compound  symmetry  functional  result
YKO$_{2}$  P6$_{3}$/mmc  r2SCAN  unit cell volume 128.1 Å³; number of formula units Z 2
GaFe$_{3}$  Cmcm  PBEsol  unit cell volume 188.1 Å³; number of atoms in the cell 16; volume per atom 11.76 Å³
CdHgSeTe  Pmm2  LDA  unit cell volume 120.6 Å³; number of atoms in the cell 4; volume per atom 30.16 Å³
Ag$_{2}$SrSi$_{2}$  I4/mmm  LDA  unit cell volume 191.4 Å³; number of atoms in the cell 10
K2PtRuO6  Imma  r2SCAN  unit cell volume 549.6 Å³; number of formula units Z 4
NbTaP$_{2}$  Pc  PET-OMat-S+D3(BJ) (machine-learned potential)  unit cell volume 124.3 Å³; number of formula units Z 2
Al$_{2}$LuLaO$_{6}$  Pmma  SevenNet-0 (machine-learned potential)  unit cell volume (20 atoms) 212.8 Å³; volume per atom 10.64 Å³
Na2LiLu3Rh3Sb3  Imm2  r2SCAN  unit cell volume 442.3 Å³; number of atoms in the cell 24
Al$_{6}$Si$_{4}$Sb  R$\bar{3}$c  r2SCAN  unit cell volume (hexagonal axes, Z = 6) 1195 Å³; volume per atom 18.11 Å³
monoclinic Nb$_{6}$C$_{5}$  C2/m  PET-OMAD-S (machine-learned potential)  unit cell volume 263.2 Å³; number of formula units Z 2
calcium acetylide-I  I4/mmm  SCAN  unit cell volume 95.50 Å³; number of atoms in the cell 6
TaNaO$_{2}$  P6$_{3}$/mmc  SevenNet-0+D3(BJ) (machine-learned potential)  unit cell volume 86.47 Å³; number of atoms in the cell 8; volume per atom 10.81 Å³
LuSI  R$\bar{3}$m  PBE  unit cell volume (hexagonal axes) 596.9 Å³; number of atoms in the cell 18; volume per atom 33.16 Å³
Ag2AuZn4  Cmmm  r2SCAN  unit cell volume (14 atoms) 232.4 Å³
CrMgRbCl$_{6}$  P312  HSE06  unit cell volume (9 atoms) 258.3 Å³; volume per atom 28.70 Å³
GaHg$_{2}$AgS$_{4}$  I$\bar{4}$2m  r2SCAN+D3(BJ)+SOC  unit cell volume 371.2 Å³; number of atoms in the cell 16
IrCoO$_{3}$  P$\bar{1}$  r2SCAN+U  unit cell volume (Z = 2) 106.3 Å³; volume per atom 10.63 Å³
3C-carborundum  -  Tersoff (force field)  unit cell volume (8 atoms) 78.38 Å³
RhAl  P213  HSE06  unit cell volume (8 atoms) 108.9 Å³; volume per atom 13.62 Å³
Rh$_{3}$Sc  P6$_{3}$/mmc  AM05  unit cell volume 116.1 Å³; number of atoms in the cell 8; volume per atom 14.51 Å³
TaW$_{4}$Nb$_{5}$  P4/mmm  r2SCAN+rVV10  unit cell volume 169.2 Å³; number of formula units Z 1
VAg$_{2}$CsS$_{4}$  Ama2  r2SCAN+rVV10  unit cell volume 848.6 Å³; number of formula units Z 4
NbTi$_{2}$O$_{2}$N$_{3}$  Cmcm  r2SCAN  unit cell volume (32 atoms) 378.6 Å³
yttrium(III) bromide  R$\bar{3}$  r2SCAN+D4  unit cell volume (hexagonal axes, Z = 6) 846.7 Å³
GaAlTiLi  Pmm2  HISS  unit cell volume (8 atoms) 119.4 Å³
Al$_{4}$CoSr  Cmcm  r2SCAN  unit cell volume 447.6 Å³; number of atoms in the cell 24
Pt5PdZn4  P4/mmm  r2SCAN  unit cell volume 144.1 Å³; number of formula units Z 1
AgCuHfSe3  Cmcm  PBEsol  unit cell volume 474.1 Å³; number of formula units Z 4
SnPtZr  F$\bar{4}$3m  PBE  unit cell volume 263.5 Å³; number of atoms in the cell 12
PtZr$_{2}$Si$_{2}$Ge  Pmn2$_{1}$  PET-OMat-S (machine-learned potential)  unit cell volume 202.9 Å³; number of formula units Z 2
SnCdTl$_{2}$Se$_{4}$  C2/c  r2SCAN+rVV10  unit cell volume 1913 Å³; number of formula units Z 8
Ag2CuAsS4  I-42m  HSE06  unit cell volume 342.1 Å³; number of atoms in the cell 16